DFT results

Q: What does r2SCAN+rVV10 give for C16H19IO3S (P-1)?
A: The electron density of states mass is 3.2 m_e, the effective density of conduction states at 300 K is 1.4e+20 per cm³, the distance to the next conduction band is 0.18 eV, the hole mass is 3.0 m_e, the hole density of states mass is 6.5 m_e and the effective density of valence states at 300 K is 4.1e+20 per cm³.

Q: What does r²SCAN give for Tl2HgF4 (Cmmm)?
A: The electron density of states mass is 0.60 m_e, the effective density of conduction states at 300 K is 1.2e+19 per cm³, the distance to the next conduction band is 1.43 eV, the hole mass is 0.72 m_e, the hole density of states mass is 0.80 m_e and the effective density of valence states at 300 K is 1.8e+19 per cm³.

Q: What does r²SCAN give for Cd2OS (Cm)?
A: The electron density of states mass is 0.11 m_e, the effective density of conduction states at 300 K is 9.6e+17 per cm³, the distance to the next conduction band is 2.41 eV, the hole mass is 0.89 m_e, the hole density of states mass is 2.2 m_e and the effective density of valence states at 300 K is 8.4e+19 per cm³.

Task: estimate the r²SCAN result for Ti3PtBa4O12 (P3m1).
Answer: electron density of states mass 4.0 m_e, effective density of conduction states at 300 K 2e+20 per cm³, distance to the next conduction band 0.00 eV, hole mass 7.6 m_e, hole density of states mass 8.2 m_e and effective density of valence states at 300 K 5.9e+20 per cm³

Task: estimate the r2SCAN+rVV10 result for C13H13N3O2S (P-1).
Answer: electron density of states mass 8.9 m_e, effective density of conduction states at 300 K 6.6e+20 per cm³, distance to the next conduction band 0.04 eV, hole mass 12 m_e, hole density of states mass 9.3 m_e and effective density of valence states at 300 K 7.2e+20 per cm³

Q: What does r²SCAN give for Y2BaO4 (Pnma)?
A: The electron density of states mass is 0.74 m_e, the effective density of conduction states at 300 K is 1.6e+19 per cm³, the distance to the next conduction band is 0.39 eV, the hole mass is 3.2 m_e, the hole density of states mass is 3.6 m_e and the effective density of valence states at 300 K is 1.7e+20 per cm³.

Task: estimate the r2SCAN+U result for Na2SrVO(PO4)2 (Pnma).
Answer: electron density of states mass 14 m_e, effective density of conduction states at 300 K 1.3e+21 per cm³, distance to the next conduction band of its spin 0.00 eV, distance to the conduction bottom of the other spin 0.77 eV, hole mass 19 m_e and hole density of states mass 9.9 m_e

Task: estimate the r2SCAN+rVV10 result for TlRb3Te2 (Ibam).
Answer: electron density of states mass 1.5 m_e, effective density of conduction states at 300 K 4.8e+19 per cm³, distance to the next conduction band 0.15 eV, hole mass 2.2 m_e, hole density of states mass 3.3 m_e and effective density of valence states at 300 K 1.5e+20 per cm³

Q: What does r²SCAN give for ZnCd2SrF8 (P-1)?
A: The electron density of states mass is 0.48 m_e, the effective density of conduction states at 300 K is 8.4e+18 per cm³, the distance to the next conduction band is 2.78 eV, the hole mass is 8.4 m_e, the hole density of states mass is 9.4 m_e and the effective density of valence states at 300 K is 7.2e+20 per cm³.

Q: What does r²SCAN give for Ca2(BO3)(OH)·H2O (P1)?
A: The electron density of states mass is 0.54 m_e, the effective density of conduction states at 300 K is 1e+19 per cm³, the distance to the next conduction band is 2.02 eV, the hole mass is 6.6 m_e, the hole density of states mass is 14 m_e and the effective density of valence states at 300 K is 1.3e+21 per cm³.

Task: estimate the r²SCAN result for NaMgRhF6 (P-31c).
Answer: electron density of states mass 33 m_e, effective density of conduction states at 300 K 4.8e+21 per cm³, distance to the next conduction band 0.00 eV, hole mass 45 m_e, hole density of states mass 45 m_e and effective density of valence states at 300 K 7.6e+21 per cm³

Task: estimate the r2SCAN+rVV10 result for MnMoS4 (P-6m2).
Answer: electron density of states mass 3.9 m_e, effective density of conduction states at 300 K 1.9e+20 per cm³, distance to the next conduction band of its spin 0.00 eV, hole mass 0.72 m_e, hole density of states mass 0.74 m_e and effective density of valence states at 300 K 1.6e+19 per cm³

Q: What does r2SCAN+rVV10 give for SnRb2Br3Cl (Immm)?
A: The electron density of states mass is 1.1 m_e, the effective density of conduction states at 300 K is 2.7e+19 per cm³, the distance to the next conduction band is 0.21 eV, the hole mass is 0.17 m_e, the hole density of states mass is 0.67 m_e and the effective density of valence states at 300 K is 1.4e+19 per cm³.

Q: What does r2SCAN+U give for VCaP2O7 (P-1)?
A: The electron density of states mass is 0.55 m_e, the effective density of conduction states at 300 K is 1e+19 per cm³, the distance to the next conduction band of its spin is 0.27 eV, the hole density of states mass is 22 m_e, the effective density of valence states at 300 K is 2.7e+21 per cm³ and the distance to the next valence band of its spin is 0.00 eV.

Q: What does r2SCAN+rVV10 give for Tl2YPuS4 (P2/m)?
A: The electron density of states mass is 12 m_e, the effective density of conduction states at 300 K is 1.1e+21 per cm³, the distance to the next conduction band of its spin is 0.01 eV, the hole density of states mass is 16 m_e, the effective density of valence states at 300 K is 1.6e+21 per cm³ and the distance to the next valence band of its spin is 0.13 eV.

Q: What does r2SCAN+rVV10 give for CeFrS2 (P6_3/mmc)?
A: The electron density of states mass is 0.96 m_e, the effective density of conduction states at 300 K is 2.4e+19 per cm³, the distance to the next conduction band of its spin is 0.13 eV, the distance to the conduction bottom of the other spin is 0.13 eV, the hole mass is 38 m_e and the hole density of states mass is 20 m_e.

Task: estimate the r2SCAN+U result for MnNiDy2O6 (P2_1/c).
Answer: electron density of states mass 2.8 m_e, effective density of conduction states at 300 K 1.2e+20 per cm³, distance to the next conduction band of its spin 0.00 eV, distance to the conduction bottom of the other spin 0.81 eV, hole mass 2.2 m_e and hole density of states mass 1.9 m_e

Task: estimate the r2SCAN+rVV10 result for PtH14C10O4 (P-1).
Answer: electron density of states mass 5.4 m_e, effective density of conduction states at 300 K 3.2e+20 per cm³, distance to the next conduction band 0.26 eV, hole mass 2.6 m_e, hole density of states mass 5.9 m_e and effective density of valence states at 300 K 3.6e+20 per cm³

Q: What does r2SCAN+rVV10 give for PaTl2Sb2Se6 (C2/m)?
A: The electron density of states mass is 1.7 m_e, the effective density of conduction states at 300 K is 5.4e+19 per cm³, the distance to the next conduction band of its spin is 0.00 eV, the hole density of states mass is 20 m_e, the effective density of valence states at 300 K is 2.3e+21 per cm³ and the distance to the next valence band of its spin is 1.10 eV.

Task: estimate the r²SCAN result for TcSr2O4 (I4/mmm).
Answer: electron density of states mass 1.3 m_e, effective density of conduction states at 300 K 3.7e+19 per cm³, distance to the next conduction band of its spin 0.07 eV, hole mass 1.6 m_e, hole density of states mass 3.7 m_e and effective density of valence states at 300 K 1.8e+20 per cm³

Q: What does r²SCAN give for OsCs2O2F4 (I4/mmm)?
A: The electron density of states mass is 7.4 m_e, the effective density of conduction states at 300 K is 5e+20 per cm³, the distance to the next conduction band is 0.00 eV, the hole mass is 41 m_e, the hole density of states mass is 31 m_e and the effective density of valence states at 300 K is 4.2e+21 per cm³.

Task: estimate the r2SCAN+U result for Tutton's salt Cs2Ni(SO4)2·6H2O.
Answer: electron density of states mass 15 m_e, effective density of conduction states at 300 K 1.5e+21 per cm³, distance to the next conduction band of its spin 0.00 eV, distance to the conduction bottom of the other spin 0.63 eV, hole mass 8.9 m_e and hole density of states mass 6.5 m_e

Q: What does r2SCAN+U give for Sr2NbMoO6 (C2/m)?
A: The electron density of states mass is 1.8 m_e, the effective density of conduction states at 300 K is 5.9e+19 per cm³, the distance to the next conduction band of its spin is 0.51 eV, the hole mass is 2.5 m_e, the hole density of states mass is 4.2 m_e and the effective density of valence states at 300 K is 2.1e+20 per cm³.

Task: estimate the r2SCAN+U result for AgWP2O8 (C2/m).
Answer: electron density of states mass 4.0 m_e, effective density of conduction states at 300 K 2e+20 per cm³, distance to the next conduction band of its spin 0.09 eV, hole mass 5.6 m_e, hole density of states mass 7.7 m_e and effective density of valence states at 300 K 5.3e+20 per cm³